SrAg2SnGe in I4mm, tetragonal by r2SCAN meta-GGA => conventional cell volume (10 atoms) 235.4 Å³